Calculated properties

We ran DFT-r2SCAN on CaB2C2 (space group I4/mcm) and found that its hole eff. mass (ab plane) is 0.45 m_0 and its effective mass of holes in the c direction is 0.85 m_0.
We ran r2SCAN+rVV10 on Rb2Tc3Se6 (space group C2/c) and found that its m*h,b is 0.66 m_0, its m* of holes at 2° from the normal to (001) is 4.2 m_0 and its valence-band hole effective mass at an angle of 2° to a is 30 m_0.